With GGA-PBEsol, we obtain for rhombohedral InGaAl2O6 [R32] (R32-type order, 100% pairs of dissimilar atoms) an energy relative to the R3 order of 29.79 meV/atom.